First-principles data

Formula & Symmetry & Case & Theory & Remark & Result \\
\hline
Ni$_8$Sn & I4/mmm & +3% (001) biaxial strain & PBEsol+DMFT & - & largest lasting moment of a d shell in the paramagnet 0.264 μB; largest instantaneous moment of a d shell 1.031 μB; mass enhancement of the quasiparticles 2.076 \\
CrV2MoN4 & P-3m1 & +2% biaxial strain in the (0001) plane & PBEsol+DMFT & - & largest lasting moment of a d shell in the paramagnet 0.873 μB; largest instantaneous moment of a d shell 2.067 μB; mass enhancement of the quasiparticles 1.671 \\
Ba$_2$V$_3$O$_9$ & P2$_1$ & +0.5% (001) biaxial strain & PBEsol+DMFT & - & largest lasting moment of a d shell in the paramagnet 0.993 μB; largest instantaneous moment of a d shell 1.578 μB \\
FeCoPt$_5$ & R3m & +0.5% [0001] uniaxial strain & PBEsol+DMFT & - & largest lasting moment of a d shell in the paramagnet 2.694 μB; largest instantaneous moment of a d shell 2.898 μB \\
TiNb$_2$CN$_2$ & P$\bar{3}$m1 & - & PBEsol+DMFT & - & largest lasting moment of a d shell in the paramagnet 0.099 μB; largest instantaneous moment of a d shell 1.640 μB; mass enhancement of the quasiparticles 1.128 \\
VMo$_2$PtTe$_8$ & P2/m & - & PBEsol+DMFT & - & largest lasting moment of a d shell in the paramagnet 1.965 μB; largest instantaneous moment of a d shell 2.515 μB; mass enhancement of the quasiparticles 2.901 \\
MnAl2 & P4/mmm & - & PBEsol+DMFT & - & largest lasting moment of a d shell in the paramagnet 1.144 μB; largest instantaneous moment of a d shell 2.183 μB; mass enhancement of the quasiparticles 2.550 \\
CrAu$_{12}$In$_3$ & P4/mmm & Cd at the In position (Cd$_{\mathrm{In}}$) (site 1 of 2), sublattice concentration 1/6 & PBEsol+DMFT & - & largest lasting moment of a d shell in the paramagnet 4.524 μB; largest instantaneous moment of a d shell 4.581 μB \\
Co$_4$NiSi$_5$ & P4/m & neutral Ni-on-Co antisite (Ni$_{\mathrm{Co}}$), calculated in a cell of 30 atoms & PBEsol+DMFT & - & largest lasting moment of a d shell in the paramagnet 0.195 μB; largest instantaneous moment of a d shell 1.310 μB \\
VMnIrRh & Pmmm & +4.5% (001) biaxial strain, out-of-plane dimension fixed & PBEsol+DMFT & - & largest lasting moment of a d shell in the paramagnet 2.601 μB; largest instantaneous moment of a d shell 3.099 μB \\
Ni6Pd2Sn3Sb & Pmm2 & - & PBEsol+DMFT & - & largest lasting moment of a d shell in the paramagnet 0.074 μB; largest instantaneous moment of a d shell 0.978 μB; mass enhancement of the quasiparticles 1.340 \\
MnPt$_3$O$_8$ & R$\bar{3}$m & - & PBEsol+DMFT & - & largest lasting moment of a d shell in the paramagnet 3.030 μB; largest instantaneous moment of a d shell 3.212 μB \\
TiAuIn & F-43m & +1% biaxial strain in the (001) plane & PBEsol+DMFT & - & largest lasting moment of a d shell in the paramagnet 0.000 μB; largest instantaneous moment of a d shell 1.666 μB \\
V$_2$SiSb$_3$ & P$\bar{4}$m2 & - & PBEsol+DMFT & - & largest lasting moment of a d shell in the paramagnet 0.484 μB; largest instantaneous moment of a d shell 1.966 μB; mass enhancement of the quasiparticles 1.417 \\
CsRbNbCl4Br2 & I-4m2 & - & PBEsol+DMFT & - & largest lasting moment of a d shell in the paramagnet 0.929 μB; largest instantaneous moment of a d shell 1.617 μB \\
Mn2GeSe4 & I-42m & - & PBEsol+DMFT & - & largest lasting moment of a d shell in the paramagnet 4.698 μB; largest instantaneous moment of a d shell 4.731 μB \\
Li2RhIn & F-43m & on the lattice of Li2AgIn & PBEsol+DMFT & - & largest lasting moment of a d shell in the paramagnet 0.059 μB; largest instantaneous moment of a d shell 1.103 μB; mass enhancement of the quasiparticles 1.093 \\
PdMnNi$_3$ & Imm2 & - & PBEsol+DMFT & - & largest lasting moment of a d shell in the paramagnet 3.491 μB; largest instantaneous moment of a d shell 3.662 μB \\
NbTiSnS$_6$ & P3m1 & - & PBEsol+DMFT & - & largest lasting moment of a d shell in the paramagnet 0.202 μB; largest instantaneous moment of a d shell 1.681 μB; mass enhancement of the quasiparticles 1.143 \\
Na$_2$MoF$_5$ & P4/mmm & - & PBEsol+DMFT & not the ground state & largest lasting moment of a d shell in the paramagnet 2.825 μB; largest instantaneous moment of a d shell 2.909 μB \\
Rh$_2$IrSb & I4/mmm & - & PBEsol+DMFT & - & largest lasting moment of a d shell in the paramagnet 0.139 μB; largest instantaneous moment of a d shell 1.210 μB; mass enhancement of the quasiparticles 1.121 \\
Sr$_3$LaFe$_4$O$_{12}$ & Im$\bar{3}$m & - & PBEsol+DMFT & - & largest lasting moment of a d shell in the paramagnet 3.901 μB; largest instantaneous moment of a d shell 4.040 μB \\
MnNiF6 & R-3 & (11-20) surface, 7.4 Å film & PBEsol+DMFT & - & largest lasting moment of a d shell in the paramagnet 2.956 μB; largest instantaneous moment of a d shell 3.077 μB \\
MgLaNi$_2$Bi$_2$ & P$\bar{3}$m1 & - & PBEsol+DMFT & - & largest lasting moment of a d shell in the paramagnet 0.067 μB; largest instantaneous moment of a d shell 0.898 μB; mass enhancement of the quasiparticles 1.221 \\